Simulation summary

mBEEF run on monoclinic KNaTl₂Br₄ (P2/m) finished: volume of the unit cell = 283.6 Å³, number of formula units Z = 1
vdW-DF-cx run on orthorhombic ZrTaSi₂ (Pmn2₁) finished: volume of the unit cell = 130.4 Å³, number of formula units Z = 2
r2SCAN run on YPd (P21/m) finished: unit cell volume (Z = 2) = 89.47 Å³
r2SCAN run on CuAu-ordered GaAlAs2 (P-4m2) finished: cell volume = 91.29 Å³, number of atoms in the cell = 4, volume per atom = 22.82 Å³
PBEsol run on InScO3 (C2/m) finished: unit cell volume (Z = 4) = 252.0 Å³
PBE run on tetragonal CaBe₂B₂N₄ (P4/m) finished: unit cell volume = 136.6 Å³, number of formula units Z = 2
PBEsol run on orthorhombic Ti₂Nb₂FeAl₇ (Imm2) finished: unit cell volume (Z = 2) = 362.6 Å³
revTPSS run on rutile WO2 (P42/mnm) finished: conventional cell volume (Z = 2) = 67.34 Å³, volume per atom = 11.22 Å³
PBE run on orthorhombic Tl₂Cu₂SnS₄ (Ibam) finished: unit cell volume = 856.8 Å³, number of atoms in the cell = 36
HSE06 run on tetragonal V₃Al (P4/mmm) finished: cell volume V = 54.34 Å³, number of atoms in the cell = 4
SevenNet-0 (machine-learned potential) run on SrAg4Sb2 (R-3m) finished: volume of the conventional unit cell (hexagonal axes, Z = 3) = 501.9 Å³, volume per atom = 23.90 Å³
GAM run on orthorhombic Sc₃Li₄Si₄ (Immm) finished: cell volume V = 326.8 Å³, number of atoms in the cell = 22, volume per atom = 14.86 Å³
SevenNet-l3i5 (machine-learned potential) run on tetragonal Fe₃Pt₄Cu (P4/mmm) finished: unit cell volume = 112.0 Å³, number of formula units Z = 1
r2SCAN run on rhombohedral Li₁₄Zn₁₂N₁₃ (R3) finished: unit-cell volume (hexagonal axes, Z = 3) = 1114 Å³
r2SCAN run on Ba3Pt4Bi4 (C2/m) finished: unit cell volume (Z = 2) = 648.3 Å³
r²SCAN+rVV10 run on hexagonal Ca₃CuAsSe₂ (P6₃/mmc) finished: volume of the unit cell (14 atoms) = 323.1 Å³, volume per atom = 23.08 Å³
r2SCAN run on Co2NiAlC (P4/mmm) finished: volume of the unit cell (Z = 1) = 51.55 Å³, volume per atom = 10.31 Å³
r2SCAN run on hexagonal LaNiGe (P6₃/mmc) finished: conventional cell volume (Z = 2) = 127.3 Å³
r2SCAN run on tetragonal BiOSe (I4/mmm) finished: volume of the unit cell (12 atoms) = 247.9 Å³
PET-OMAD-S (machine-learned potential) run on monoclinic Sc₂PdSi₂ (C2/m) finished: volume of the conventional unit cell (Z = 4) = 337.9 Å³, volume per atom = 16.90 Å³
r2SCAN run on Cs2CdI4 (Pnma) finished: cell volume V = 1432 Å³, number of atoms in the cell = 28, volume per atom = 51.15 Å³
SevenNet-l3i5 (machine-learned potential) run on Mn5Fe2Ni7 (P4/mmm) finished: conventional cell volume (Z = 1) = 168.0 Å³
PBEsol run on triclinic VCr₃Se₃S₃ (P1) (remark: not the ground state) finished: cell volume = 174.4 Å³, number of formula units Z = 1, volume per atom = 17.44 Å³
PBEsol run on tetragonal TaCo₂Al (P4/mmm) finished: unit-cell volume (Z = 1) = 49.87 Å³, volume per atom = 12.47 Å³
rVV10 run on SnS2 (R-3m) finished: cell volume (hexagonal axes, Z = 9) = 637.8 Å³, volume per atom = 23.62 Å³
PET-OMAD-S (machine-learned potential) run on cubic Au (Fm3̄m) finished: unit cell volume (4 atoms) = 67.75 Å³, volume per atom = 16.94 Å³
PBEsol run on orthorhombic Cd₄MgSe₄Te (Imm2) finished: cell volume (20 atoms) = 579.4 Å³, volume per atom = 28.97 Å³
PBE run on Ag (Fm-3m) finished: conventional cell volume (4 atoms) = 71.18 Å³, volume per atom = 17.79 Å³
PBEsol run on rhombohedral Ti₂Al₃Ru₃ (R3̄m) finished: cell volume (hexagonal axes) = 696.2 Å³, number of formula units Z = 6
r2SCAN run on tetragonal SrCrP (P4/nmm) finished: cell volume (6 atoms) = 130.4 Å³
PET-MAD-S 1.6+D3(BJ) (machine-learned potential) run on monoclinic Bi₂AsP₅S₁₂ (Pm) finished: unit cell volume (Z = 1) = 441.5 Å³
LDA run on trigonal SnTiSe₄ (P3̄m1) finished: volume of the unit cell = 134.5 Å³, number of formula units Z = 1